Calculated properties

wolframite nickel tungstate by BLYP (remark: the highest of several in any direction) -> LO phonon at Γ 802 cm⁻¹
lithium hexafluorozirconate (P-31m, #162) by DFT (r2SCAN) (remark: the highest of several in any direction) -> LO phonon at Γ 633 cm⁻¹